DFT results

compound; space group; case; functional; cleavage energy [J/m2]
In2SeS; P63mc; isolated sheet, 4-layer; HSE06+D3; 0.19